| Compound | Space group | Functional | L* value | CIELAB a* (+ red, − green) | CIELAB b* | C* (CIELAB color) |
|---|---|---|---|---|---|---|
| CoGe4 | P3_121 | r²SCAN | 83 | 0.00 | 0.00 | 0.00 |